Q: What does DFT (PBEsol) give for Pb2Mg2SeTe3 (#47)?
A: The cell volume (8 atoms) is 230.1 Å³.